{"compound": "tetragonal Cs2NiBrCl5", "space_group": "I4mm, #107", "method": "HSE06", "cell volume V (Z = 2) [Å³]": 571.8}